Computed values

Within DFT-HSE06, ordered In0.5Al0.25Ga0.25P0.5As0.5 [#42] (remark: doubtful: it includes the strain energy of another functional's geometry) is found to have a mixing energy relative to InGaPAs and InAlPAs in the Pmm2 structure of 0.729 meV atom⁻¹.